Simulation summary

Compound & Symmetry & Method & Result \\
\hline
Li3Au13 & Amm2, no. 38 & r2SCAN & cell volume (Z = 2) 536.3 Å³ \\
Ni3IrGe2Si2 & I4mm & PBE & cell volume 210.4 Å³; number of formula units Z 2 \\
Sc2SeI2 & R-3m, no. 166 & r2SCAN+rVV10 & cell volume (hexagonal axes, 15 atoms) 414.8 Å³ \\
Au2In4Sb & I4mm, no. 107 & r2SCAN & cell volume (14 atoms) 327.6 Å³ \\
Sr2C7P & P-1, no. 2 & r2SCAN+rVV10 & cell volume 922.8 Å³; number of atoms in the cell 60 \\
La2Co3 & Immm & r2SCAN & cell volume 198.6 Å³; number of formula units Z 2 \\
Ge3SiO8 & P2, no. 3 & rigid-ion Morse (force field) & cell volume 109.5 Å³; number of formula units Z 1 \\
UNbB2 & Cmcm, no. 63 & r2SCAN & cell volume (16 atoms) 223.8 Å³ \\
BaSrHf3S8 & Cm, no. 8 & r2SCAN & cell volume 687.7 Å³; number of atoms in the cell 26 \\
HfCo2B2 & I4/mmm & MACE-MPA-0 (machine-learned potential) & cell volume 100.1 Å³; number of formula units Z 2 \\
Bi2O3 & Cmc21 & PBE & cell volume 340.6 Å³; number of atoms in the cell 20; volume per atom 17.03 Å³ \\
barium dioxide & P4_2/mnm, no. 136 & r2SCAN & cell volume (6 atoms) 108.2 Å³ \\